Calculated properties

Rb5AgC2O6F2 [Pm] by HISS+SOC -> calculated direct band gap 4.802 eV
Sb2MoO6 [Aea2, #41] by HSE06 hybrid DFT -> calculated direct band gap 2.935 eV
Ga5As3Se3 [Pmm2, #25], at the lattice parameters of Ga5P3Se3 by HSE06 hybrid DFT -> calculated direct band gap 1.695 eV; vs lab value: unstrained Ga2.5As1.5Se1.5 (alloy, sphalerite, F-43m): band gap 1.6 eV (conductivity and Hall vs temperature)
RbAgH2Br4 [I222] by GGA-PBEsol -> calculated direct band gap 3.060 eV
AlTlAgNaS4 [I-4, #82], at the lattice parameters of CuAgTlAlS4 by HSEsol -> calculated direct band gap 2.533 eV
GeS2 [I-42d] by HSE06 hybrid DFT -> calculated direct band gap 3.922 eV
C7H3F2N [P21/m, #11], P = 4 GPa by HSE06+D3(BJ) -> calculated direct band gap 4.118 eV
WAlLaO6 [P312, #149] by HSE06 hybrid DFT -> calculated direct band gap 4.601 eV